Crystal; Symmetry; Method; Result
CaLaCrTiO6; Pc, #7; r²SCAN+U and HSE06; "highest longitudinal piezoelectric constant e 0.35 C m⁻²; longitudinal piezoelectric d constant maximised over direction 2.0 pC/N; largest shear piezoelectric strain coefficient 2.8 pC/N; magnitude of the hydrostatic piezoelectric coefficient d_h 0.4 pC/N; maximum longitudinal g coefficient 8.2 mV m/N; largest squared electromechanical coupling coefficient for thickness vibration 0.2 %"
Ag2MgGeTe4; I-42m; r²SCAN+rVV10 and r²SCAN; "highest longitudinal piezoelectric constant e 0.08 C m⁻²; longitudinal piezoelectric d constant maximised over direction 2.3 pC/N; largest shear piezoelectric strain coefficient 4.3 pC/N; magnitude of the hydrostatic piezoelectric coefficient d_h 0.0 pC/N; maximum longitudinal g coefficient 21.0 mV m/N; largest squared electromechanical coupling coefficient for thickness vibration 0.1 %"
CrGeON; Pmc21; r²SCAN and HSE06; "highest longitudinal piezoelectric constant e 0.80 C m⁻²; longitudinal piezoelectric d constant maximised over direction 9.6 pC/N; largest shear piezoelectric strain coefficient 8.3 pC/N; magnitude of the hydrostatic piezoelectric coefficient d_h 16.4 pC/N; maximum longitudinal g coefficient 80.8 mV m/N; largest squared electromechanical coupling coefficient for thickness vibration 6.5 %"
Sr3Lu4O9; R3, #146; r2SCAN; "highest longitudinal piezoelectric constant e 0.78 C m⁻²; longitudinal piezoelectric d constant maximised over direction 3.5 pC/N; largest shear piezoelectric strain coefficient 4.3 pC/N; magnitude of the hydrostatic piezoelectric coefficient d_h 2.2 pC/N; maximum longitudinal g coefficient 18.8 mV m/N; largest squared electromechanical coupling coefficient for thickness vibration 1.3 %"
sulvanite-type Cu3TaTe4; -; r²SCAN+rVV10 and r²SCAN; "highest longitudinal piezoelectric constant e 0.11 C m⁻²; longitudinal piezoelectric d constant maximised over direction 2.1 pC/N; largest shear piezoelectric strain coefficient 3.7 pC/N; magnitude of the hydrostatic piezoelectric coefficient d_h 0.0 pC/N; maximum longitudinal g coefficient 26.0 mV m/N; largest squared electromechanical coupling coefficient for thickness vibration 0.2 %"
Cu3VTe2S2; Cmm2, #35; r2SCAN; "highest longitudinal piezoelectric constant e 0.21 C m⁻²; longitudinal piezoelectric d constant maximised over direction 4.4 pC/N; largest shear piezoelectric strain coefficient 9.2 pC/N; magnitude of the hydrostatic piezoelectric coefficient d_h 1.9 pC/N; maximum longitudinal g coefficient 55.7 mV m/N; largest squared electromechanical coupling coefficient for thickness vibration 0.8 %"
SrCaCuO3; Imm2, #44; r²SCAN and HSE06; "highest longitudinal piezoelectric constant e 0.30 C m⁻²; longitudinal piezoelectric d constant maximised over direction 1.8 pC/N; largest shear piezoelectric strain coefficient 5.1 pC/N; magnitude of the hydrostatic piezoelectric coefficient d_h 0.5 pC/N; maximum longitudinal g coefficient 15.0 mV m/N; largest squared electromechanical coupling coefficient for thickness vibration 0.4 %"
IrPS; P213, #198; r2SCAN; "highest longitudinal piezoelectric constant e 0.10 C m⁻²; longitudinal piezoelectric d constant maximised over direction 0.4 pC/N; largest shear piezoelectric strain coefficient 0.8 pC/N; magnitude of the hydrostatic piezoelectric coefficient d_h 0.0 pC/N; maximum longitudinal g coefficient 3.2 mV m/N; largest squared electromechanical coupling coefficient for thickness vibration 0.0 %"
Mg2MnN3; Cmc21, #36; r²SCAN and HSE06; "highest longitudinal piezoelectric constant e 2.67 C m⁻²; longitudinal piezoelectric d constant maximised over direction 210 pC/N; largest shear piezoelectric strain coefficient 231 pC/N; magnitude of the hydrostatic piezoelectric coefficient d_h 60.4 pC/N; maximum longitudinal g coefficient 256 mV m/N; largest squared electromechanical coupling coefficient for thickness vibration 33.8 %"
Cd5(BO3)3F; Cm, #8; r2SCAN; "highest longitudinal piezoelectric constant e 1.12 C m⁻²; longitudinal piezoelectric d constant maximised over direction 11.6 pC/N; largest shear piezoelectric strain coefficient 21.3 pC/N; magnitude of the hydrostatic piezoelectric coefficient d_h 6.9 pC/N; maximum longitudinal g coefficient 81.3 mV m/N; largest squared electromechanical coupling coefficient for thickness vibration 5.7 %"
YBiFe2O6; R3, #146; r²SCAN+U and HSE06; "highest longitudinal piezoelectric constant e 2.79 C m⁻²; longitudinal piezoelectric d constant maximised over direction 16.2 pC/N; largest shear piezoelectric strain coefficient 20.7 pC/N; magnitude of the hydrostatic piezoelectric coefficient d_h 16.7 pC/N; maximum longitudinal g coefficient 62.5 mV m/N; largest squared electromechanical coupling coefficient for thickness vibration 17.7 %"
Ba3Ga3TaSi2O14; P321, #150; r2SCAN; "highest longitudinal piezoelectric constant e 0.47 C m⁻²; longitudinal piezoelectric d constant maximised over direction 5.4 pC/N; largest shear piezoelectric strain coefficient 10.9 pC/N; magnitude of the hydrostatic piezoelectric coefficient d_h 0.0 pC/N; maximum longitudinal g coefficient 51.1 mV m/N; largest squared electromechanical coupling coefficient for thickness vibration 1.4 %"
La3InO6; Cmc21, #36; r2SCAN; "highest longitudinal piezoelectric constant e 0.37 C m⁻²; longitudinal piezoelectric d constant maximised over direction 4.1 pC/N; largest shear piezoelectric strain coefficient 9.8 pC/N; magnitude of the hydrostatic piezoelectric coefficient d_h 0.5 pC/N; maximum longitudinal g coefficient 26.4 mV m/N; largest squared electromechanical coupling coefficient for thickness vibration 0.5 %"
HfZr3O8; I-42m, #121; r2SCAN; "highest longitudinal piezoelectric constant e 0.72 C m⁻²; magnitude of the hydrostatic piezoelectric coefficient d_h 0.0 pC/N; maximum longitudinal g coefficient 27.3 mV m/N; largest squared electromechanical coupling coefficient for thickness vibration 0.4 %; highest e_31,f under substrate clamping 1.55 C m⁻²"
Hf3Pd4Sb4; I-42m; r2SCAN; "highest longitudinal piezoelectric constant e 0.16 C m⁻²; longitudinal piezoelectric d constant maximised over direction 1.4 pC/N; largest shear piezoelectric strain coefficient 2.5 pC/N; magnitude of the hydrostatic piezoelectric coefficient d_h 0.0 pC/N; maximum longitudinal g coefficient 8.3 mV m/N; largest squared electromechanical coupling coefficient for thickness vibration 0.1 %"
BiNiTaO6; P42nm, #102; r²SCAN+U and HSE06; "highest longitudinal piezoelectric constant e 0.83 C m⁻²; longitudinal piezoelectric d constant maximised over direction 4.6 pC/N; largest shear piezoelectric strain coefficient 10.3 pC/N; magnitude of the hydrostatic piezoelectric coefficient d_h 3.0 pC/N; maximum longitudinal g coefficient 22.4 mV m/N; largest squared electromechanical coupling coefficient for thickness vibration 1.3 %"
Ba4Ga6O12S; I-43m, #217; r2SCAN; "highest longitudinal piezoelectric constant e 0.36 C m⁻²; longitudinal piezoelectric d constant maximised over direction 5.4 pC/N; largest shear piezoelectric strain coefficient 9.4 pC/N; magnitude of the hydrostatic piezoelectric coefficient d_h 0.0 pC/N; maximum longitudinal g coefficient 55.6 mV m/N; largest squared electromechanical coupling coefficient for thickness vibration 1.1 %"
C4H5LiO6; P21, #4; r²SCAN+rVV10 and r²SCAN; "highest longitudinal piezoelectric constant e 0.15 C m⁻²; longitudinal piezoelectric d constant maximised over direction 8.4 pC/N; magnitude of the hydrostatic piezoelectric coefficient d_h 2.1 pC/N; maximum longitudinal g coefficient 254 mV m/N; largest squared electromechanical coupling coefficient for thickness vibration 1.4 %; peak electromechanical coupling k² of the shear thickness mode 6.0 %"
CuZn2GaTe4; I-42m, #121; r²SCAN+rVV10 and r²SCAN; "highest longitudinal piezoelectric constant e 0.08 C m⁻²; longitudinal piezoelectric d constant maximised over direction 1.1 pC/N; largest shear piezoelectric strain coefficient 1.9 pC/N; magnitude of the hydrostatic piezoelectric coefficient d_h 0.0 pC/N; maximum longitudinal g coefficient 10.8 mV m/N; largest squared electromechanical coupling coefficient for thickness vibration 0.1 %"
CdZn2S3; Cc, #9; r2SCAN; "highest longitudinal piezoelectric constant e 0.25 C m⁻²; longitudinal piezoelectric d constant maximised over direction 3.1 pC/N; largest shear piezoelectric strain coefficient 5.4 pC/N; magnitude of the hydrostatic piezoelectric coefficient d_h 0.2 pC/N; maximum longitudinal g coefficient 38.9 mV m/N; largest squared electromechanical coupling coefficient for thickness vibration 0.6 %"
Ga3AlN4; P-43m, #215; r2SCAN; "highest longitudinal piezoelectric constant e 0.46 C m⁻²; longitudinal piezoelectric d constant maximised over direction 1.4 pC/N; largest shear piezoelectric strain coefficient 2.3 pC/N; magnitude of the hydrostatic piezoelectric coefficient d_h 0.0 pC/N; maximum longitudinal g coefficient 16.2 mV m/N; largest squared electromechanical coupling coefficient for thickness vibration 0.6 %"
K2Se3; Cmc21; r²SCAN+rVV10 and r²SCAN; "highest longitudinal piezoelectric constant e 0.39 C m⁻²; longitudinal piezoelectric d constant maximised over direction 10.8 pC/N; largest shear piezoelectric strain coefficient 16.8 pC/N; magnitude of the hydrostatic piezoelectric coefficient d_h 10.0 pC/N; maximum longitudinal g coefficient 116 mV m/N; largest squared electromechanical coupling coefficient for thickness vibration 4.1 %"